DFT results

We ran HSE06 on Mg3(PO4)2 (P-1) and found that its theoretical minimum direct energy gap is 7.08 eV and its theoretical fundamental gap including spin–orbit effects is 7.06 eV.

When monoclinic cesium lithium sulfate is calculated with HSE06, the theoretical minimum direct energy gap is 7.29 eV and the theoretical fundamental gap including spin–orbit effects is 7.25 eV.